DFT results

DFT (r2SCAN) run on Al1 Lu1 Mn1 (Imma) finished: magnetic moment per formula unit = 0.00 μB
DFT (r2SCAN) run on O3 Po1 Ra1 (R3c) finished: magnetic moment per formula unit = 0.00 μB